DFT results

Calculations on electrons in the conduction band of calcium vanadium nitride (Ca2VN3) (space group C2/c, No. 15) with HSE06 with spin–orbit coupling yield a highest power factor over relaxation time (300 K) of 13 ×10¹⁰ W/(m K² s), a highest power factor over relaxation time (600 K) of 22 ×10¹⁰ W/(m K² s) and a highest power factor over relaxation time (900 K) of 28 ×10¹⁰ W/(m K² s).
With r2SCAN with spin–orbit coupling, we obtain for electrons in the conduction band of NaCl-type SnTe (remark: The undoped crystal's own electrons and holes change the coefficient by 10 μV/K or more up to 10¹⁸ per cm³ at 300 K, up to 10¹⁹ at 600 K and up to 10²⁰ at 900 K, and the second set's often at heavier doping and lower temperature too. Those values, of which some even have their sign reversed, hang on the gap, and on giving electrons and holes the same relaxation time. r2SCAN usually makes a gap too narrow. HSE06 gives these bands a gap of 0.06 eV) a highest power factor over relaxation time (300 K) of 49 ×10¹⁰ W/(m K² s), a highest power factor over relaxation time (600 K) of 180 ×10¹⁰ W/(m K² s) and a highest power factor over relaxation time (900 K) of 360 ×10¹⁰ W/(m K² s).
With r2SCAN with spin–orbit coupling, we obtain for electrons in PbC12N4H10Cl2 (space group P-1) a highest power factor over relaxation time (300 K) of 6.7 ×10¹⁰ W/(m K² s), a highest power factor over relaxation time (600 K) of 7.2 ×10¹⁰ W/(m K² s) and a highest power factor over relaxation time (900 K) of 6.1 ×10¹⁰ W/(m K² s).
With r2SCAN with spin–orbit coupling, we obtain for holes in hafnium platinum gallium antimonide (Hf2Pt2GaSb) (space group I-42d, No. 122) (remark: The undoped crystal's own electrons and holes change the coefficient by 10 μV/K or more up to 10¹⁸ per cm³ at 900 K, and the second set's often at heavier doping and lower temperature too. Those values hang on the gap, and on giving electrons and holes the same relaxation time. HSE06 gives these bands a gap of 1.20 eV) a highest power factor over relaxation time (300 K) of 8.2 ×10¹⁰ W/(m K² s), a highest power factor over relaxation time (600 K) of 21 ×10¹⁰ W/(m K² s) and a highest power factor over relaxation time (900 K) of 31 ×10¹⁰ W/(m K² s).